{"compound": "tetragonal ScRhSnAl4", "space_group": "P4/mmm", "method": "PET-OMat-S (machine-learned potential)", "cell volume [Å³]": 127.6, "number of atoms in the cell": 7}